Calculated properties

When β-NaFeO2-type MgSnN2 (temperature: 300, grain: 20, mass of: Mg, mass: 65.4) is calculated with Boltzmann equation in the hybrid HSE06, with Mg's mass set to 65.4, the off-diagonal share of the phonon thermal conductivity at room temperature in an HSE06 BTE calculation with the mass of one atomic species changed is 0.38 %, the four-phonon scattering fraction for heat-carrying phonons at room temperature (BTE, HSE06, one element's mass changed) is 3.1 %, the phonon mean free path at 50% cumulative lattice thermal conductivity at room temperature (BTE, HSE06, one element's mass changed) is 235.6 nm, the κL along a at room temperature (HSE06 BTE, one element's mass changed) is 50.77 W/m-K, the HSE06 phonon thermal conductivity in the b direction at room temperature from Boltzmann transport theory with one element's mass artificially altered is 46.17 W/m-K and the HSE06 phonon thermal conductivity in the c direction at room temperature from the Boltzmann transport equation with the mass of one atomic species changed is 56.05 W/m-K.